crystal & symmetry & functional & bulk modulus B [GPa] \\
\hline
HfZrN2 & P4/mmm & r2SCAN meta-GGA & 274 \\
Au5NiP & P4/mmm & DFT (PBEsol) & 148 \\
L12 MnPt3 & Pm-3m & r2SCAN meta-GGA & 229 \\
CuS2F & C2221 & r2SCAN+rVV10 & 49 \\
Zr4TaFe5 & P4/mmm & r2SCAN meta-GGA & 148 \\
CaBi2Ta2O9 & C2/m & r2SCAN meta-GGA & 84 \\
NiFeNbO4F2 & Pm & r2SCAN+U & 164 \\
PtIrSe4 & P2/m & r2SCAN+rVV10 & 70 \\